PBEsol+DMFT run on orthorhombic nickel orthovanadate (Ni3V2O8) (No. 64), Nb-on-vanadium substitution (Nb_{V}), substituted fraction x = 1/4 finished: largest lasting moment of a d shell in the paramagnet = 1.837 μB, largest instantaneous moment of a d shell = 1.885 μB
PBEsol+DMFT run on cubic copper(I) tetracyanoborate (CuBC4N4) (No. 215) finished: largest lasting moment of a d shell in the paramagnet = 0.000 μB, largest instantaneous moment of a d shell = 0.322 μB
PBEsol+DMFT run on trigonal BaRhO6I (No. 149) finished: largest lasting moment of a d shell in the paramagnet = 0.017 μB, largest instantaneous moment of a d shell = 1.033 μB
PBEsol+DMFT run on K2MoOCl5 (I4mm), -3% uniaxial strain along [100] finished: largest lasting moment of a d shell in the paramagnet = 0.927 μB, largest instantaneous moment of a d shell = 1.736 μB
PBEsol+DMFT run on tetragonal Gd2CoAl4Si2 (No. 139) finished: largest lasting moment of a d shell in the paramagnet = 0.042 μB, largest instantaneous moment of a d shell = 1.291 μB, mass enhancement of the quasiparticles = 1.048
PBEsol+DMFT run on orthorhombic Sr2Cu2O5 (No. 55), -3% uniaxial deformation along [001] finished: largest lasting moment of a d shell in the paramagnet = 0.012 μB, largest instantaneous moment of a d shell = 0.861 μB, mass enhancement of the quasiparticles = 1.147
PBEsol+DMFT run on cubic Au7Co (No. 225), using the Ir7Co cell parameters finished: largest lasting moment of a d shell in the paramagnet = 1.707 μB, largest instantaneous moment of a d shell = 1.876 μB
PBEsol+DMFT run on rhombohedral Co3Ni (11-20) surface (No. 166), 4.9 Å thick film finished: largest lasting moment of a d shell in the paramagnet = 1.411 μB, largest instantaneous moment of a d shell = 1.808 μB, mass enhancement of the quasiparticles = 3.315
PBEsol+DMFT run on rhombohedral ReNbS4 (No. 160), using the ReVS4 cell parameters finished: largest lasting moment of a d shell in the paramagnet = 0.119 μB, largest instantaneous moment of a d shell = 1.686 μB, mass enhancement of the quasiparticles = 1.016
PBEsol+DMFT run on cubic perovskite BaNbO3 (No. 221) finished: largest lasting moment of a d shell in the paramagnet = 0.197 μB, largest instantaneous moment of a d shell = 1.489 μB, mass enhancement of the quasiparticles = 1.250
PBEsol+DMFT run on tetragonal Pt7Ni (No. 139) (remark: not the ground state) finished: largest lasting moment of a d shell in the paramagnet = 0.723 μB, largest instantaneous moment of a d shell = 1.048 μB, mass enhancement of the quasiparticles = 1.304
PBEsol+DMFT run on hexagonal Hf3VN4 (No. 187), using the Hf3NbN4 cell parameters finished: largest lasting moment of a d shell in the paramagnet = 0.814 μB, largest instantaneous moment of a d shell = 1.888 μB, mass enhancement of the quasiparticles = 1.520
PBEsol+DMFT run on tetragonal YCoC (No. 131), B-on-C substitution (B_{C}), substituted fraction x = 1/8 finished: largest lasting moment of a d shell in the paramagnet = 0.835 μB, largest instantaneous moment of a d shell = 1.580 μB
PBEsol+DMFT run on RuCuAl3 (I4mm) finished: largest lasting moment of a d shell in the paramagnet = 0.053 μB, largest instantaneous moment of a d shell = 1.367 μB, mass enhancement of the quasiparticles = 1.040
PBEsol+DMFT run on monoclinic La2Pd2Au3 (No. 12) finished: largest lasting moment of a d shell in the paramagnet = 0.006 μB, largest instantaneous moment of a d shell = 0.691 μB, mass enhancement of the quasiparticles = 1.005
PBEsol+DMFT run on Nb2WSi4Ge2 (C2) finished: largest lasting moment of a d shell in the paramagnet = 0.086 μB, largest instantaneous moment of a d shell = 1.713 μB, mass enhancement of the quasiparticles = 1.050